Simulation summary

1. BN in Fmm2, +3% biaxial strain in the (010) plane: DFT-LDA calculated band gap 3.03 eV [observed: unstrained BN (phase not stated): band gap 6.0 eV (indirect)]
2. Zr₂FeAl₃ in R3̄m, No. 166: DFT (PBE) largest atomic moment 1.92 μB, magnetisation 0.19 T, size of the spin polarisation at Fermi level 7 %, lead of parallel spins over the best other order 6 meV per magnetic atom